Computed values

formula	symmetry	system	functional	remark	result
AuPt2Pd4	C2/m	-	DFT-r2SCAN	metallic, and in good metals electrons carry most of the heat	bulk modulus divided by modulus of rigidity 4.18; longitudinal wave velocity 4.05 km s⁻¹; transverse speed of sound 1.73 km s⁻¹; Debye-averaged speed of sound 1.95 km s⁻¹; characteristic Debye temperature Θ 234 K; minimum lattice contribution to the thermal conductivity 0.68 W/mK
Hg3Tl2S4 (2 0 -1)	C2/c	top layer Tl, then S, Hg, Tl, HgS2 and S	r²SCAN+rVV10	-	specific surface energy 0.4 J/m2